Simulation summary

intermetallic HoGa [Cmcm] / r2SCAN / colour CIELAB (L*): 73 / colour CIELAB (a*): -1 / colour CIELAB (b*): 7 / colour CIELAB (C*): 7
intermetallic ScMgIn2 [P4/mmm] / r2SCAN / colour CIELAB (L*): 83 / colour CIELAB (a*): -2 / colour CIELAB (b*): 5 / colour CIELAB (C*): 6
intermetallic Sr2YAu2 [P4/mbm] / r2SCAN / colour CIELAB (L*): 83 / colour CIELAB (a*): 2 / colour CIELAB (b*): 0.00 / colour CIELAB (C*): 2
intermetallic MnCu2Zn [Fm-3m] / r2SCAN / colour CIELAB (L*): 83 / colour CIELAB (a*): 6 / colour CIELAB (b*): 30 / colour CIELAB (C*): 30